According to r²SCAN, Mg3Ni4Sn2 (P-3m1, no. 164) has a spectral position of the reflectivity minimum of 670 nm and a reflectance R(λ_dip) of 42 %. At the r²SCAN level, K4IrH6 (Im-3m, no. 229) shows a spectral position of the reflectivity minimum of 600 nm and a reflectance R(λ_dip) of 1 %. At the r²SCAN level, Sc4BBr3Cl2 (C2/m, no. 12) shows a spectral position of the reflectivity minimum of 420 nm and a reflectance R(λ_dip) of 16 %. At the r²SCAN level, LaNi2BiAs (P4/nmm, no. 129) shows a spectral position of the reflectivity minimum of 410 nm and a reflectance R(λ_dip) of 37 %. According to r²SCAN, Hf2MoRu (P4/mmm, no. 123) has a spectral position of the reflectivity minimum of 440 nm and a reflectance R(λ_dip) of 48 %. At the r²SCAN level, MgRhPtGa (F-43m, no. 216) shows a spectral position of the reflectivity minimum of 440 nm and a reflectance R(λ_dip) of 37 %. At the r²SCAN level, SrLa3Ni8 (R3m, no. 160) shows a spectral position of the reflectivity minimum of 570 nm and a reflectance R(λ_dip) of 51 %. According to r²SCAN, YZr2Ir3 (P4/mmm, no. 123) has a spectral position of the reflectivity minimum of 440 nm and a reflectance R(λ_dip) of 39 %. At the r²SCAN level, BaAg2Ga (R-3m, no. 166) shows a spectral position of the reflectivity minimum of 420 nm and a reflectance R(λ_dip) of 25 %. According to r²SCAN, Zr2Sb (P-62m, no. 189) has a spectral position of the reflectivity minimum of 440 nm and a reflectance R(λ_dip) of 36 %. At the r²SCAN level, B2 MnNi (Pm-3m, no. 221) shows a spectral position of the reflectivity minimum of 460 nm and a reflectance R(λ_dip) of 36 %. According to r²SCAN, SrNiGe2 (Cmcm, no. 63) has a spectral position of the reflectivity minimum of 460 nm and a reflectance R(λ_dip) of 37 %. At the r²SCAN level, Cr5Rh (P4/mmm, no. 123) shows a spectral position of the reflectivity minimum of 430 nm and a reflectance R(λ_dip) of 52 %. At the r²SCAN level, Ti3Ir2Sn3 (P-62m, no. 189) shows a spectral position of the reflectivity minimum of 440 nm and a reflectance R(λ_dip) of 50 %. At the r²SCAN level, LaCu9Zn2 (I41/amd) shows a spectral position of the reflectivity minimum of 480 nm and a reflectance R(λ_dip) of 53 %. At the r2SCAN+rVV10 level, BaSr2Ni (Cmcm, no. 63) shows a spectral position of the reflectivity minimum of 470 nm and a reflectance R(λ_dip) of 53 %. According to r²SCAN, Ti3MoPd2 (Cmmm, no. 65) has a spectral position of the reflectivity minimum of 630 nm and a reflectance R(λ_dip) of 56 %. According to r²SCAN, Sc4NiPd2 (R-3m) has a spectral position of the reflectivity minimum of 480 nm and a reflectance R(λ_dip) of 34 %. According to r²SCAN, NbMoPd4 (Pmmm, no. 47) has a spectral position of the reflectivity minimum of 480 nm and a reflectance R(λ_dip) of 56 %. At the r²SCAN level, La2MgCu3Zn4 (P-4m2, no. 115) shows a spectral position of the reflectivity minimum of 390 nm and a reflectance R(λ_dip) of 45 %. According to r²SCAN, LaYNi4 (F-43m, no. 216) has a spectral position of the reflectivity minimum of 670 nm and a reflectance R(λ_dip) of 54 %. At the r²SCAN level, Ba2ZnGa4Si3 (P-4m2, no. 115) shows a spectral position of the reflectivity minimum of 410 nm and a reflectance R(λ_dip) of 56 %. According to r²SCAN, LaScAl2 (P4/mmm) has a spectral position of the reflectivity minimum of 530 nm and a reflectance R(λ_dip) of 56 %. According to r2SCAN+rVV10, La6Ge2PTe3 (C2/m, no. 12) has a spectral position of the reflectivity minimum of 630 nm and a reflectance R(λ_dip) of 28 %.